Calculated properties

| crystal | symmetry | theory | result |
|---|---|---|---|
| SnKO₃ | P4mm | r2SCAN-L | cell volume V 82.91 Å³; number of formula units Z 1 |
| PtIr | P4/nmm | r2SCAN | unit cell volume 176.8 Å³; number of atoms in the cell 12 |
| Nb4Ge3 | I-43d | r2SCAN | unit-cell volume (28 atoms) 479.6 Å³ |
| H₂HgSiO₄ | Pmc2₁ | PBEsol | cell volume (Z = 2) 141.9 Å³; volume per atom 8.867 Å³ |
| GaPt₂Mg₂ | C2/c | r2SCAN | unit-cell volume (Z = 4) 349.4 Å³ |
| TiCr₂N₃ | Immm | PBE | conventional cell volume (12 atoms) 109.0 Å³ |
| cinnabar-type CdTe | - | PBE | unit cell volume 191.6 Å³; number of atoms in the cell 6; volume per atom 31.93 Å³ |
| SnHgAg₂Se₂S₂ | C2 | r2SCAN+rVV10 | unit cell volume (Z = 2) 411.7 Å³ |